First-principles data

compound & space group & case & method & remark & result \\
\hline
Mg2SnI6 & C2/m & - & r2SCAN+rVV10 shifted to the HSE06 gap & - & RI at 589 nm (35° from the c axis) 2.36; index of refraction along b at a wavelength of 589 nm 2.43; index of refraction at 589 nm along a principal axis tilted 50° from a 2.48 \\
tetragonal Pt2TiGe (platinum titanium germanide) & I4/mmm, no. 139 & - & r2SCAN & - & V/N 15 Å³/atom \\
tetragonal Ti5Te4(100) on orthorhombic SiS2(110) & - & - & r2SCAN+rVV10 & this method failed a lab check: work of separation & work of separation per unit area 0.13 J m⁻² \\
Rb3CuTe2 & R-3c & - & r2SCAN+rVV10 & - & rubidium 4p occupation number per atom 6.0; normalized first moment of the occupied Rb 4p projected density of states about the VBM -11.11 eV; copper 3d occupation number per atom 9.8; normalized first moment of the occupied Cu 3d projected density of states about the VBM -1.24 eV; tellurium 5s occupation number per atom 1.8; normalized first moment of the occupied Te 5s projected density of states about the VBM -9.53 eV \\
monoclinic CaBi2O4 (calcium bismuth oxide) & C2/c, no. 15 & Bi_i, in the growth limit that most favours this defect & r2SCAN with HSE06 band edges & - & energy of formation for net charge +2 with the electron chemical potential at the VBM -1.08 eV; energy of formation for net charge 0 with the electron chemical potential at the VBM 3.67 eV; energy of formation for net charge -1 with the electron chemical potential at the VBM 5.83 eV; energy of formation for net charge -2 with the electron chemical potential at the VBM 9.05 eV; energy of formation for net charge -3 with the electron chemical potential at the VBM 12.14 eV \\
ZrCo2Al5 & I4/mmm & - & r2SCAN & - & modulus of rigidity 100 GPa; Young's modulus E 239 GPa \\
TiIrGe & P-6m2 & - & RPA@r2SCAN & - & formation energy -0.7 eV per atom \\
orthorhombic La5Pt4Au intermetallic & Immm, no. 71 & - & r2SCAN & - & bulk elastic modulus 75 GPa \\
amorphous Al2O3 & - & Tl on Al's site, mean over sites, Fermi level at the valence band's top, against hcp Tl and fcc Al & r2SCAN & the same calculation in HSE06 failed its lab check; a learned potential made the glass & formation energy for q = +1 6.89 eV; formation energy for q = 0 6.91 eV; formation energy for q = -1 9.25 eV; formation energy for q = -2 10.93 eV \\
tetragonal La2CrIr3P4 (lanthanum chromium iridium phosphide) & P-4m2, no. 115 & - & MACE-MPA-0 (machine-learned potential) & - & elastic tensor component C44 60.98 GPa; Hill-averaged Poisson ratio 0.306; polycrystalline longitudinal sound velocity 4.609 km s⁻¹; polycrystalline transverse sound velocity 2.437 km s⁻¹; Debye temperature ΘD from the average sound velocity 313.7 K \\
trigonal SrMnWO6 (strontium manganese tungsten oxide) & P312, no. 149 & - & r2SCAN & - & V/N 13 Å³/atom \\
orthorhombic perovskite YScO3(100) on body-centered cubic Mo(110) & - & - & r2SCAN+rVV10 & an idealized interface; this method failed its lab check & relaxed-ion A/C of the interface -1.2 m²/F; EOT increase with ions allowed to relax -0.4 Å \\